Computed values

Crystal	Theory	Remark	Cahill-Pohl lower limit to the thermal conductivity at 300 K [W m-1 K-1]	Glass-limit thermal conductivity from Cahill's formula for T ≫ Θ<sub>D</sub> [W m-1 K-1]	Longitudinal wave velocity [km s⁻¹]	Transverse sound speed c<sub>T</sub> [km s⁻¹]
a-Sn<sub>0.64</sub>In<sub>0.17</sub>Si<sub>0.1</sub>W<sub>0.09</sub>O<sub>2.005</sub>	r²SCAN+rVV10	a learned potential made the glass	0.92	1.0	4.95	2.57
a-In<sub>0.61</sub>Zn<sub>0.28</sub>Sn<sub>0.11</sub>O<sub>1.42</sub>	r²SCAN+rVV10	a learned potential made the glass	0.90	1.0	5.02	2.48
a-Si<sub>0.3</sub>Ga<sub>0.26</sub>Zn<sub>0.25</sub>W<sub>0.19</sub>O<sub>1.81</sub>	r²SCAN+rVV10	a learned potential made the glass	0.78	0.84	4.15	2.31
amorphous Ga14Se64Te22	r²SCAN+rVV10	a learned potential made the glass; its conductivities tend to be high	0.27	0.28	2.33	1.27
a-Ti<sub>0.85</sub>Hf<sub>0.15</sub>O<sub>2</sub>	r²SCAN+rVV10	a learned potential made the glass	1.1	1.3	5.99	3.13
a-Ga<sub>0.54</sub>In<sub>0.26</sub>Zn<sub>0.2</sub>O<sub>1.4</sub>	r²SCAN+rVV10	a learned potential made the glass	0.98	1.1	5.29	2.72
a-Ti<sub>0.6</sub>Si<sub>0.2</sub>La<sub>0.14</sub>Hf<sub>0.06</sub>O<sub>1.93</sub>	r²SCAN+rVV10	a learned potential made the glass	1.1	1.2	5.73	3.01
a-Ge<sub>0.1</sub>As<sub>0.32</sub>S<sub>0.58</sub>	r²SCAN+rVV10	a learned potential made the glass; its conductivities tend to be high	0.32	0.33	2.58	1.39
amorphous As33Se43S24	r²SCAN+rVV10	a learned potential made the glass; its conductivities tend to be high	0.26	0.27	2.18	1.13
amorphous Si62H22B16 at 1.981 g/cm³	r²SCAN+rVV10	a learned potential made the glass	1.1	1.3	6.89	4.11
a-Sb<sub>0.47</sub>Se<sub>0.53</sub>	r²SCAN+rVV10	a learned potential made the glass; its conductivities tend to be high	0.27	0.28	2.34	1.27
a-Sn<sub>0.52</sub>Ga<sub>0.28</sub>In<sub>0.2</sub>O<sub>1.76</sub>	r²SCAN+rVV10	a learned potential made the glass	0.99	1.1	5.39	2.76